Calculated properties

sodium rhenium fluoride Na2ReF7 (C2/c, monoclinic) by r2SCAN shifted to the HSE06 gap -> refractive index at long wavelengths 1.53, electronic permittivity 2.34, refractive index at 589 nm 1.54, birefringence at long wavelengths 0.022, birefringence at 589 nm 0.022, Abbe number 48
intermetallic BaNiZn3 (Cmcm, orthorhombic) by DFT-r2SCAN -> permittivity at 633 nm (ε1) -4.6, permittivity at 633 nm (ε2) 18
Ba8Bi3PBr4 (R-3m) by r2SCAN+rVV10 -> energy above hull 53 meV/atom, cohesive energy 3.91 eV/atom, density 5.24 g/cm³, formation energy with spin-orbit coupling -1.718 eV/atom
Al2MgP4Si (I-42m, tetragonal), temperature: 300 by DFT-HSE06 -> lattice thermal conductivity along c at 300 K by the Boltzmann equation in HSE06 42.98 W/(m K)